Calculated properties

1. Al₂GeO₅ [Cc]: r²SCAN heat of formation -2.7 eV per atom
2. Hf₂NbGeO₈ [Cmmm]: MACE-MPA-0 (machine-learned potential) heat of formation -2.9 eV per atom
3. V2MoPt [P4/mmm]: r²SCAN heat of formation -0.3 eV per atom
4. CaCuZnSn₂ [I4̄m2]: r²SCAN heat of formation -0.3 eV per atom